First-principles data

wurtzite AlSb [P6₃mc], temperature: 300; HSE; BTE-calculated κ_latt in the direction of easiest heat flow at room temperature (DFT-HSE06): 49.67 W/(m·K); isotopically pure mean κ_L at room temperature (HSE06, BTE): 50.99 W/(m·K); four-phonon scattering fraction for heat-carrying phonons at room temperature (BTE, HSE06): 22.8 %; thermal-conductivity-weighted median phonon mean free path at room temperature from HSE06 BTE calculations: 288.2 nm; phonon thermal conductivity along a at room temperature from the BTE with HSE06 force constants: 49.67 W/(m·K); phononic thermal conductivity κ_ph parallel to the crystallographic b axis at room temperature from the BTE at the HSE06 level: 49.67 W/(m·K); vs measured: AlSb (zincblende, F-43m): thermal conductivity 57 W/(m K) (298 K)
SrNiCuSi [P6̄m2], (112̄0)-oriented surface, 4.0 Å film; HSE; WF: 3.11 eV
tetragonal RuIn₃(100)/orthorhombic ZnSiN₂(010); r2SCAN+rVV10; work of separation per unit area: 1.53 J/m²; shortest distance across the interface: 2.17 angstrom; interfacial dipole shift: -0.542 eV
Mg₂Ag₉In [P4/mmm]; r²SCAN; E_form: -0.10 eV atom⁻¹
C9H24CoNP2S [P-1]; r2SCAN+rVV10; density of states effective mass for electrons: 2.9 mₑ; effective density of states at the conduction band edge at room temperature: 1.2e+20 cm^-3; energy separation between the two lowest conduction bands: 0.07 eV; density of states effective mass of holes: 16 mₑ; N_v at room temperature: 1.6e+21 cm^-3; VB1–VB2 splitting: 0.11 eV
Fm-3m Pt(110) on F-43m GaAs(110); r2SCAN+rVV10; shortest distance across the interface: 2.36 angstrom; interfacial dipole shift: 0.669 eV
Mg6LaIn2 [P4/mmm], neutral La vacancy, 36-atom cell, from the pure elements; r²SCAN; formation energy: 3.44 eV
Ti₆C₃N₂ [C2/m], (101̄)-oriented surface, outermost layer Ti, subsurface Ti₄C₃N₂; r²SCAN; WF: 3.48 eV
ordered AgAl₀.₅Ga₀.₅S₂ [I4̄]; r²SCAN; bulk elastic modulus: 70 GPa
TiCrIrGa [F4̄3m]; r²SCAN; Drude plasma frequency: 0.92 eV; rms band velocity at the Fermi level: 0.87 ×10⁵ m/s; ρλ: 54.9 ×10⁻¹⁶ Ω m²
rock-salt YbSe; r2SCANh; calculated min. direct gap: 0.50 eV
CsHS₂O₇ [P1̄], (010)-oriented surface, 7.6 Å film; HSE; calculated E_g: 7.17 eV